{"compound": "IrZn5", "space_group": "Cmmm, no. 65", "method": "r2SCAN", "elastic tensor component C44 [GPa]": 77.9, "elastic tensor component C55 [GPa]": 78.2, "elastic tensor component C66 [GPa]": 45.4}
{"compound": "RuOF2", "space_group": "Immm, no. 71", "method": "r2SCAN+rVV10", "elastic tensor component C44 [GPa]": 12.4, "elastic tensor component C55 [GPa]": 17.1, "elastic tensor component C66 [GPa]": 50.5}